DFT results

Task: estimate the r²SCAN result for Zn2OSe (I-42d).
Answer: elastic shear modulus 35.5 GPa, E-modulus 94.9 GPa, Poisson's coefficient ν 0.34, mass density 5.71 g/cc, bulk modulus under hydrostatic loading 98.1 GPa and universal elastic anisotropy (A_U) 1.3